Calculated properties

cubic strontium yttrium oxide (SrY$_{2}$O$_{4}$) (Fd$\bar{3}$m, #227), absolute temperature 600 K by DFT-r2SCAN → cubic forces at classical thermal displacements percent of harmonic 22, four phonon percent of heat carrying phonons scattering 6, tunnelling percent of conductivity 9
double perovskite Ba$_{2}$ScTaO$_{6}$, absolute temperature 600 K by DFT-r2SCAN → cubic forces at classical thermal displacements percent of harmonic 20, four phonon percent of heat carrying phonons scattering 14, tunnelling percent of conductivity 13
SbO2 (Pna21), at 300 K by DFT-r2SCAN → cubic forces at classical thermal displacements percent of harmonic 13, four phonon percent of heat carrying phonons scattering 6, tunnelling percent of conductivity 7
tetragonal CuBO$_{2}$ (I$\bar{4}$2d, #122), absolute temperature 600 K by DFT-r2SCAN → cubic forces at classical thermal displacements percent of harmonic 19, four phonon percent of heat carrying phonons scattering 31, tunnelling percent of conductivity 31
Mn2VO6 (P42/mnm), at 300 K by r²SCAN+U → cubic forces at classical thermal displacements percent of harmonic 13, four phonon percent of heat carrying phonons scattering 4, tunnelling percent of conductivity 2
La₃MnAlSe₇ (P6₃, No. 173), temperature: 600 K by r²SCAN+rVV10 → cubic forces at classical thermal displacements percent of harmonic 25, four phonon percent of heat carrying phonons scattering 11, tunnelling percent of conductivity 33
rhombohedral Cu$_{3}$VSeS$_{3}$ (R3m, #160), absolute temperature 300 K by DFT-r2SCAN → cubic forces at classical thermal displacements percent of harmonic 19, four phonon percent of heat carrying phonons scattering 13, tunnelling percent of conductivity 1
RbCrV2O7 (P2/c), at 300 K by r²SCAN+U → cubic forces at classical thermal displacements percent of harmonic 14, four phonon percent of heat carrying phonons scattering 10, tunnelling percent of conductivity 8
monoclinic Ba$_{3}$CuPtO$_{6}$ (C2/c, #15), absolute temperature 600 K by DFT-r2SCAN → cubic forces at classical thermal displacements percent of harmonic 23, four phonon percent of heat carrying phonons scattering 7, tunnelling percent of conductivity 17
tetragonal YAgCr$_{2}$O$_{8}$ (I$\bar{4}$, #82), absolute temperature 300 K by DFT-r2SCAN → cubic forces at classical thermal displacements percent of harmonic 14, four phonon percent of heat carrying phonons scattering 12, tunnelling percent of conductivity 17
TaNi3 (Pmmn), at 300 K by DFT-r2SCAN → cubic forces at classical thermal displacements percent of harmonic 14, four phonon percent of heat carrying phonons scattering 4, tunnelling percent of conductivity 2
hexagonal SrGaAsO (P6$_{3}$mc, #186), absolute temperature 300 K by DFT-r2SCAN → cubic forces at classical thermal displacements percent of harmonic 19, four phonon percent of heat carrying phonons scattering 9, tunnelling percent of conductivity 1
tetragonal zirconium germanate (ZrGeO$_{4}$) (I4$_{1}$/a, #88), absolute temperature 600 K by DFT-r2SCAN → cubic forces at classical thermal displacements percent of harmonic 18, four phonon percent of heat carrying phonons scattering 4, tunnelling percent of conductivity 10
α-magnesium hydride, absolute temperature 600 K by DFT-r2SCAN → cubic forces at classical thermal displacements percent of harmonic 29, four phonon percent of heat carrying phonons scattering 12, tunnelling percent of conductivity 3
K3ScP2 (Ibam), at 300 K by r²SCAN+rVV10 → cubic forces at classical thermal displacements percent of harmonic 21, four phonon percent of heat carrying phonons scattering 12, tunnelling percent of conductivity 14
orthorhombic YBO$_{2}$Te (Cmc2$_{1}$, #36), absolute temperature 300 K by DFT-r2SCAN → cubic forces at classical thermal displacements percent of harmonic 14
CaV2O6 (C2/m), at 300 K by DFT-r2SCAN → cubic forces at classical thermal displacements percent of harmonic 15, four phonon percent of heat carrying phonons scattering 21, tunnelling percent of conductivity 11
YScS3 (Pnma), at 300 K by DFT-r2SCAN → cubic forces at classical thermal displacements percent of harmonic 17, four phonon percent of heat carrying phonons scattering 14, tunnelling percent of conductivity 16
monoclinic PSe (C2/m, #12), absolute temperature 300 K by r²SCAN+rVV10 → cubic forces at classical thermal displacements percent of harmonic 16, four phonon percent of heat carrying phonons scattering 27, tunnelling percent of conductivity 1
monoclinic LuY$_{3}$O$_{6}$ (C2, #5), absolute temperature 300 K by DFT-r2SCAN → cubic forces at classical thermal displacements percent of harmonic 14, four phonon percent of heat carrying phonons scattering 2, tunnelling percent of conductivity 5
monoclinic BaCoN$_{3}$ (C2/m, #12), absolute temperature 300 K by DFT-r2SCAN → cubic forces at classical thermal displacements percent of harmonic 18
NaErO2 (C2/c), at 300 K by DFT-r2SCAN → cubic forces at classical thermal displacements percent of harmonic 16, four phonon percent of heat carrying phonons scattering 12, tunnelling percent of conductivity 7
orthorhombic KVO$_{2}$(SO$_{4}$) (P2$_{1}$2$_{1}$2$_{1}$, #19), absolute temperature 300 K by DFT-r2SCAN → cubic forces at classical thermal displacements percent of harmonic 14
monoclinic Ca$_{5}$MgSe$_{6}$ (C2/m, #12), absolute temperature 600 K by r²SCAN+rVV10 → cubic forces at classical thermal displacements percent of harmonic 26, four phonon percent of heat carrying phonons scattering 20
monoclinic strontium metaniobate, absolute temperature 600 K by DFT-r2SCAN → cubic forces at classical thermal displacements percent of harmonic 20, four phonon percent of heat carrying phonons scattering 8, tunnelling percent of conductivity 34
PrSbO4 (P21/c), at 600 K by DFT-r2SCAN → cubic forces at classical thermal displacements percent of harmonic 20, four phonon percent of heat carrying phonons scattering 16, tunnelling percent of conductivity 28
monoclinic Ag$_{2}$PdCr$_{2}$S$_{6}$ (C2/m, #12), absolute temperature 600 K by DFT-r2SCAN → cubic forces at classical thermal displacements percent of harmonic 24, four phonon percent of heat carrying phonons scattering 25, tunnelling percent of conductivity 8
monoclinic NiGa$_{2}$Cl$_{8}$ (C2/c, #15), absolute temperature 300 K by r²SCAN+U+rVV10 → cubic forces at classical thermal displacements percent of harmonic 20, four phonon percent of heat carrying phonons scattering 16, tunnelling percent of conductivity 16
orthorhombic LuAP (LuAlO$_{3}$) (Pnma, #62), absolute temperature 600 K by DFT-r2SCAN → cubic forces at classical thermal displacements percent of harmonic 17, four phonon percent of heat carrying phonons scattering 10, tunnelling percent of conductivity 15
monoclinic MgSeO$_{3}$·2H$_{2}$O (P2$_{1}$/c, #14), absolute temperature 300 K by DFT-r2SCAN → cubic forces at classical thermal displacements percent of harmonic 19
rhombohedral NaScS$_{2}$ (R$\bar{3}$m, #166), absolute temperature 600 K by DFT-r2SCAN → cubic forces at classical thermal displacements percent of harmonic 27, four phonon percent of heat carrying phonons scattering 23, tunnelling percent of conductivity 8
trigonal AlSiTe$_{3}$ (P$\bar{3}$1m, #162), absolute temperature 600 K by r²SCAN+rVV10 → cubic forces at classical thermal displacements percent of harmonic 24, four phonon percent of heat carrying phonons scattering 13, tunnelling percent of conductivity 8